Computed values

With r2SCAN+rVV10, we obtain for chalcopyrite CdSiAs2 a unit cell volume of 378.7 Å³ and a number of formula units Z of 4. Calculations on Ga2S2Te [R-3m] with r2SCAN+D4 yield a unit-cell volume (hexagonal axes, 15 atoms) of 322.8 Å³.